DFT-PBE run on Cs2Ag3Se2Cl (space group No. 166) finished: unit cell volume (hexagonal axes, Z = 3) = 927.6 Å³
DFT (r2SCAN) run on AlGa (space group R-3m) finished: unit cell volume (hexagonal axes, 6 atoms) = 99.39 Å³, volume per atom = 16.56 Å³
DFT (r2SCAN) run on KNO3 (space group P63mc) finished: unit cell volume (Z = 2) = 155.8 Å³
DFT-PBEsol run on AuAg (space group No. 166) finished: unit cell volume (hexagonal axes, Z = 3) = 100.7 Å³
SCAN run on Pd2ZrGa (space group No. 225) finished: unit cell volume = 261.0 Å³, number of formula units Z = 4
DFT (r2SCAN) run on CsZnGaTe3 (space group No. 15) finished: unit cell volume = 3491 Å³, number of formula units Z = 16, volume per atom = 36.36 Å³
r2SCAN+rVV10 run on Cs2HgO (space group No. 160) finished: unit cell volume (hexagonal axes, 12 atoms) = 394.0 Å³
r2SCAN+D3(BJ) run on Be2BrCl3 (space group Cm) finished: unit cell volume (12 atoms) = 276.0 Å³
DFT (LDA) run on Sn (space group Fm-3m) finished: unit cell volume (4 atoms) = 103.0 Å³
DFT (r2SCAN) run on Mn6IrNiN2 (space group No. 123) finished: unit cell volume (10 atoms) = 101.2 Å³
DFT (r2SCAN) run on CaNiGa2 (space group No. 63) finished: unit cell volume (Z = 4) = 287.4 Å³, volume per atom = 17.96 Å³
SevenNet-0+D3(BJ) (machine-learned potential) run on GaSH (space group Amm2) (remark: doubtful: it relaxed to a cell whose proportions differ from the given one's by over 8%) finished: unit cell volume = 106.5 Å³, number of formula units Z = 2
DFT (r2SCAN) run on ThAs3N (space group No. 11) finished: unit cell volume = 221.0 Å³, number of atoms in the cell = 10
r2SCAN+rVV10 run on Mg2HfN2 (space group No. 186) finished: unit cell volume = 133.6 Å³, number of formula units Z = 2
MS0 run on Ga4AlP3As2 (space group No. 44) finished: unit cell volume = 427.5 Å³, number of formula units Z = 2
r2SCAN0 run on Cs3Sb2Br9 (cesium antimony bromide) (space group No. 164) finished: unit cell volume (14 atoms) = 537.6 Å³
PET-OMat-S (machine-learned potential) run on Sc4ZnAuAg6 (space group No. 107) finished: unit cell volume = 450.6 Å³, number of formula units Z = 2
r2SCAN+U run on CuCd4O5 (space group No. 87) finished: unit cell volume (Z = 2) = 246.8 Å³
hybrid DFT (HSE06) run on pyrochlore Lu2Ge2O7 (space group Fd-3m) finished: unit cell volume (Z = 8) = 946.0 Å³
hybrid DFT (HSE06) run on AgZnGaTe3 (space group I-42d) finished: unit cell volume (Z = 8) = 1450 Å³
DFT (r2SCAN) run on α-lead fluoride finished: unit cell volume (12 atoms) = 191.5 Å³, volume per atom = 15.96 Å³
DFT-PBE run on UIr3Si2 (space group No. 191) finished: unit cell volume (6 atoms) = 98.52 Å³
DFT (r2SCAN) run on Ag2GeS2Te (space group No. 44) finished: unit cell volume (12 atoms) = 302.7 Å³
DFT (r2SCAN) run on Ru5ZnSn4 (space group No. 123) finished: unit cell volume = 158.3 Å³, number of atoms in the cell = 10